PBE+D3(BJ) run on CdSn5O6 (space group Pmm2) finished: conventional cell volume = 205.5 Å³, number of formula units Z = 1
LDA run on orthorhombic HfV2W3 (space group Cmmm) finished: cell volume V = 181.5 Å³, number of formula units Z = 2
optB88-vdW run on ScCoPdIn (space group F-43m) finished: unit cell volume (Z = 4) = 263.4 Å³
r²SCAN run on orthorhombic Ca3Nb3Ir6AlZn2 (space group F222) finished: conventional cell volume (Z = 4) = 1148 Å³, volume per atom = 19.14 Å³